According to r²SCAN+rVV10, electron self-trapping in orthorhombic GaSc3Te6 (Cmc21) (remark: no self-trapped carrier was found) has a trapping energy of 0.00 eV. According to r²SCAN, monoclinic Nb2Zr2Ge3 (C2/m) has a density of 7.532 g/cm³, a mean distance to the nearest neighbour of 2.694 Å, a lattice constant a of 10.65 Å, a lattice constant b of 3.678 Å, a lattice constant c of 7.154 Å and a β of the conventional cell of 112.8 °. At the HSE06 + spin-orbit coupling level, conduction electrons in cubic perovskite MgCsF3 shows a Seebeck coefficient at 900 K (doping 1e+18 per cm³) of -530 μV/K, a Seebeck coefficient at 900 K (doping 1e+19 per cm³) of -334 μV/K and a Seebeck coefficient at 900 K (doping 1e+20 per cm³) of -153 μV/K. According to r²SCAN, ScZr2Mn9 (C2) has a mean Bader basin volume (Sc) of 12.4 Å³, a mean Bader basin volume (Zr) of 16.3 Å³ and a mean Bader basin volume (Mn) of 17.0 Å³. At the Meep, on r²SCAN level, monoclinic GaTi2Si3 (C2) shows a wire-grid extinction ratio at 365 nm of 40.9 dB and a wire-grid transmittance at 365 nm of 62 %. According to PBEsol+D3(BJ), cubic Ga4InMgS8 (F-43m) (-1% axial strain in the [111] direction) has a density of states within about 0.4 eV of the Fermi level of 0.183 states/eV per atom. At the r²SCAN+rVV10 level, Sc2HTe (P4/nmm) shows a bulk modulus of 65 GPa. At the HSE06 level, the vacancy–B complex (V_Ge–B_Si) in zinc-blende Si0.5Ge0.5 (F-43m) (ordered alloy structure) (remark: B_Si–v_Ge(0) can rearrange into a lower defect) shows a net spin moment (charge 0) of 1 μB. According to HSE06, the Li–C complex (Li_i–C_N) in GaN has a binding energy (positive if they attract) (Fermi level at mid-gap) of 0.68 eV, a binding energy (positive if they attract) (Fermi level at the conduction band's bottom) of 0.68 eV and a binding energy (positive if they attract) (between neutral defects) of 3.09 eV. At the r²SCAN level, orthorhombic ReTb2C2 (Pnma) (remark: 4f moments left out) shows a magnetic moment of 0.00 μB/atom. At the r²SCAN+rVV10 level, a neutral vacancy on the O sublattice in tetragonal Sn2Al3LaSr2O12 (I41/acd) shows a change of the net moment by a vacancy of 0.00 μB. According to r²SCAN with HSE06 band edges, interstitial F in Li2GeF6 (P42/mnm) has an emission width at 300 K (electron capture at charge 0) of 1.11 eV. At the r²SCAN level, Mn2Fe (Cmcm) shows a mean Bader charge (Mn) of 0.11 e and a mean Bader charge (Fe) of -0.22 e. According to GGA-PBEsol, B1 AlN has a hole mass (harmonic mean over directions) of 0.581 m_e. According to RPA@r²SCAN, rhombohedral PtC (R-3m) has a formation energy of 1.20 eV/atom. According to r²SCAN, tetragonal Sn4RuNi3La2 (P-4m2) has a mean Bader charge (La) of 1.54 e, a mean Bader charge (Ni) of -0.60 e, a mean Bader charge (Ru) of -0.79 e and a mean Bader charge (Sn) of -0.12 e. At the SCAN+rVV10 level, tetragonal TiHfN2O (I4mm) shows a formation energy of -2.37 eV/atom. According to r²SCAN, MgPdPtZn (I-4m2) has a shear modulus of 60.6 GPa, a Young's modulus of 160 GPa, a Poisson ratio of 0.32, a density of 11.1 g/cm³, a hydrostatic bulk modulus of 147 GPa and a universal anisotropy index of 1.1. At the GGA-PBEsol level, rhombohedral LaCsSSe (R3m) shows a bulk modulus of 37 GPa. According to r²SCAN, Ti4C2AsSe (P-6m2) has a states at the Fermi level of 0.40 per eV per atom. According to r²SCAN+rVV10, orthorhombic Au5Cr (Cmmm) (at the lattice parameters of WAu5) has a density of states within about 0.2 eV of the Fermi level of 0.315 states/eV per atom, a spin polarisation near the Fermi level of 2.85 % and a largest spin moment on one atom of 3.902 μB. At the r²SCAN+rVV10 level, monoclinic PaPmBa2As4 (P2/m) (remark: 4f levels left out) shows an energy above hull of 5 meV/atom, a density of 6.50 g/cm³ and a formation energy with spin-orbit coupling of -1.472 eV/atom. At the r²SCAN level, tetragonal GaNbY (P4/nmm) shows a colour CIELAB (L*) of 77, a colour CIELAB (a*) of 1, a colour CIELAB (b*) of 2 and a colour CIELAB (C*) of 2. At the r²SCAN level, tetragonal AuIrZr6 (I4/mmm) shows a formation energy of -0.39 eV/atom.